{"compound": "BaBi4Ti4O15 (barium bismuth titanate)", "space_group": "No. 139", "method": "r2SCAN", "calculated minimum direct energy gap [eV]": 2.55, "calculated electronic band gap Eg with SOC included [eV]": 1.76, "measured": "BaBi4Ti4O15 (orthorhombic Aurivillius, Cmc21): optical gap = 3.2 eV (direct, UV-vis absorption); BaBi4Ti4O15 (phase not stated): band gap = 3.3 eV (powder)"}
{"compound": "cubic CdS(110)/tetragonal InGaP2(100) [zincblende (110)] heterointerface", "method": "r²SCAN+rVV10", "remark": "not checked against measurements", "valence-band edge of the film above that of the substrate [eV]": -0.90, "conduction-band edge of the film above that of the substrate [eV]": -0.77}
{"compound": "CoCrO4", "space_group": "Cmcm", "method": "r²SCAN+U", "orientation-averaged linear expansion coefficient α(300 K) [×10⁻⁶ K⁻¹]": 9.8, "linear thermal expansivity α averaged over the range 300–1000 K [×10⁻⁶ K⁻¹]": 11.0, "coefficient of thermal expansion at 300 K in the full quasiharmonic approximation [×10⁻⁶ K⁻¹]": 10.2, "average Gruneisen parameter at 300 K": 0.83, "(∂P/∂T)_V at 300 K [MPa/K]": 2.1, "zero-point volume expansion [% of volume]": 0.73}
{"compound": "Ge2IrRuSr", "space_group": "No. 119", "method": "r2SCAN", "principal EFG component Vzz at the Ge site [×10²¹ V/m²]": 7.90, "Ge quadrupolar asymmetry parameter ηQ": 0.28, "Ge quadrupolar coupling magnitude [MHz]": 37.4, "highest-frequency Ge NQR line [MHz]": 6.20}
{"compound": "Sr2InGaO5", "space_group": "Cmc21", "method": "r2SCAN", "refractive index for polarisation parallel to the a-axis": 1.996, "refractive index nb (E ∥ b)": 1.965, "index of refraction for c-polarized light": 1.918}
{"compound": "BiFeIn2O6", "space_group": "No. 146", "method": "r²SCANh", "remark": "not the ground state", "calculated band-gap energy [eV]": 2.33}
{"compound": "Cd2Zn2SeTe3", "space_group": "P3m1", "method": "Stillinger-Weber (force field)", "lowest optical phonon frequency at Γ (imaginary shown as negative) [cm⁻¹]": 41.19}
{"compound": "P41212 SiO2(100) on P-4m2 AlInP2(100) [zincblende (110)]", "method": "r²SCAN+rVV10", "minimum atom–atom distance between film and substrate [Å]": 1.67}